## Bi2Se2Te (Immm, No. 71)
r2SCAN results
unit cell volume: 346.6 Å³
number of atoms in the cell: 10